First-principles data

r2SCAN+rVV10 predicts that monoclinic C4H4O4 [P21/c] has a carbon 2p occupation number per atom of 2.4, a centre of gravity of the occupied C 2p states with respect to the top of the valence band of -4.77 eV, a hydrogen 1s occupation number per atom of 0.5, a centre of gravity of the occupied H 1s states with respect to the top of the valence band of -6.03 eV, an oxygen 2p occupation number per atom of 4.7 and a centre of gravity of the occupied O 2p states with respect to the top of the valence band of -3.30 eV.
r²SCAN gives tetragonal PrMn2Ge2 [I4/mmm] a germanium 4p occupation number per atom of 3.3 and an occupied Ge 4p band centre relative to EF of -3.05 eV.